Within r2SCAN meta-GGA, Ga3InSn [P-1] is found to have a G-modulus of 9.2 GPa, a Young's modulus of 25.7 GPa, a Poisson ratio of 0.40, a mass density of 6.64 g/cc, a B of 33.2 GPa and a universal elastic anisotropy (A_U) of 28.
Within r2SCAN meta-GGA, CoNi [Fd-3m] is found to have a G-modulus of 86 GPa and a Young's modulus of 227 GPa. In the lab, CoNi (fcc, Fm-3m) shows a shear modulus of 69.6 GPa and a Young's modulus of 183.4 GPa (tensile test).
Within r2SCAN meta-GGA, CoFeIr2Ta2Zn2 [P-4m2] is found to have a G-modulus of 74.9 GPa, a Young's modulus of 200 GPa, a Poisson ratio of 0.34, a mass density of 14.6 g/cc, a B of 207 GPa and a universal elastic anisotropy (A_U) of 2.7.
Within r2SCAN meta-GGA, 5M martensite GaMnNi2 is found to have a G-modulus of 72.0 GPa, a Young's modulus of 189 GPa, a Poisson ratio of 0.31, a mass density of 8.40 g/cc, a B of 167 GPa and a universal elastic anisotropy (A_U) of 1.7. When GaMnNi2 (L21, Fm-3m) is measured, the density is 8.09 g/cm³ (powder, X-ray density from cell 5.835 A, X-ray diffraction). When GaMnNi2 (L2_1, Fm-3m) is measured, the bulk modulus is 146 GPa.
Al9GaIn2Sb12 [Pm] was studied in r²SCAN+rVV10, where its G-modulus equals 30 GPa and its Young's modulus equals 77 GPa.
Within r2SCAN meta-GGA, V10Ga6C [P-31m] is found to have a G-modulus of 103 GPa, a Young's modulus of 256 GPa, a Poisson ratio of 0.24, a mass density of 6.91 g/cc, a B of 161 GPa and a universal elastic anisotropy (A_U) of 0.23.
In4SbAs3 [P-43m] was studied in r²SCAN+rVV10, where its G-modulus equals 26.3 GPa, its Young's modulus equals 68.1 GPa, its Poisson ratio equals 0.30, its mass density equals 5.63 g/cc, its B equals 55.6 GPa and its universal elastic anisotropy (A_U) equals 0.63.
Within r2SCAN meta-GGA, CaMoN3 [C2/m] is found to have a G-modulus of 53 GPa and a Young's modulus of 137 GPa.
Within r2SCAN meta-GGA, LaMoO4F (lanthanum fluoride molybdate) [P2_1/c] is found to have a G-modulus of 26.0 GPa, a Young's modulus of 69.6 GPa, a Poisson ratio of 0.34, a mass density of 4.70 g/cc, a B of 70.0 GPa and a universal elastic anisotropy (A_U) of 0.47.
Within r2SCAN meta-GGA, BaCa2PdY [P4/mmm] is found to have a G-modulus of 15.3 GPa, a Young's modulus of 39.1 GPa, a Poisson ratio of 0.28, a mass density of 3.65 g/cc, a B of 29.2 GPa and a universal elastic anisotropy (A_U) of 0.31.
BaPtSb [P213] was studied in r2SCAN meta-GGA, where its G-modulus equals 16 GPa and its Young's modulus equals 45 GPa.
Within r²SCAN+rVV10, C8H8NO9Pr [P-1] is found to have a G-modulus of 14.6 GPa, a Young's modulus of 37.9 GPa, a Poisson ratio of 0.30, a mass density of 2.63 g/cc, a B of 29.5 GPa and a universal elastic anisotropy (A_U) of 2.4.
Within r²SCAN+rVV10, AuPS2 [Pm] is found to have a G-modulus of 17.3 GPa, a Young's modulus of 43.9 GPa, a Poisson ratio of 0.27, a mass density of 5.53 g/cc, a B of 23.8 GPa and a universal elastic anisotropy (A_U) of 7.1.
Within r2SCAN meta-GGA, Ti6GaC4 [Cmcm] is found to have a G-modulus of 142 GPa and a Young's modulus of 344 GPa.
Within r2SCAN meta-GGA, Ce2HLiO3 [Immm] is found to have a G-modulus of 75.5 GPa, a Young's modulus of 190 GPa, a Poisson ratio of 0.26, a mass density of 6.70 g/cc and a B of 130 GPa.
Within r²SCAN+U, BiCaFeLaO6 [Pc] is found to have a G-modulus of 60.1 GPa, a Young's modulus of 159 GPa, a Poisson ratio of 0.32, a mass density of 6.69 g/cc, a B of 148 GPa and a universal elastic anisotropy (A_U) of 0.18.
YVFe4 [F-43m] was studied in r2SCAN meta-GGA, where its G-modulus equals 58.4 GPa, its Young's modulus equals 150 GPa, its Poisson ratio equals 0.29, its mass density equals 6.78 g/cc, its B equals 117 GPa and its universal elastic anisotropy (A_U) equals 0.17.
Within r2SCAN meta-GGA, IrNb2Si2 [C2/m] is found to have a G-modulus of 105 GPa, a Young's modulus of 272 GPa, a Poisson ratio of 0.30, a mass density of 9.45 g/cc, a B of 225 GPa and a universal elastic anisotropy (A_U) of 0.39.
La2PbTe [R-3m] was studied in r²SCAN+rVV10, where its G-modulus equals 28 GPa and its Young's modulus equals 70 GPa.
La8PSb3Te4 [R-3m] was studied in r²SCAN+rVV10, where its G-modulus equals 32.8 GPa, its Young's modulus equals 83.3 GPa, its Poisson ratio equals 0.27, its mass density equals 6.27 g/cc, its B equals 60.4 GPa and its universal elastic anisotropy (A_U) equals 2.0.
CaGeSiO5 [C2/c] was studied in r2SCAN meta-GGA, where its G-modulus equals 68.4 GPa, its Young's modulus equals 179 GPa, its Poisson ratio equals 0.31, its mass density equals 4.24 g/cc, its B equals 151 GPa and its universal elastic anisotropy (A_U) equals 3.7.
Zn2(PO4)(OH) [P-1] was studied in r2SCAN meta-GGA, where its G-modulus equals 36.0 GPa, its Young's modulus equals 93.6 GPa, its Poisson ratio equals 0.30, its mass density equals 4.15 g/cc, its B equals 69.9 GPa and its universal elastic anisotropy (A_U) equals 0.99. Experiment gives it a density of 4.21 g/cm³ (tarbuttite, X-ray density).
Ca16N32Sn9TiZr6 [C2/m] was studied in r2SCAN meta-GGA, where its G-modulus equals 112 GPa and its Young's modulus equals 273 GPa.
ScHfZn [I4mm] was studied in r2SCAN meta-GGA, where its G-modulus equals 50.6 GPa, its Young's modulus equals 128 GPa, its Poisson ratio equals 0.27, its mass density equals 8.05 g/cc, its B equals 91.2 GPa and its universal elastic anisotropy (A_U) equals 1.1.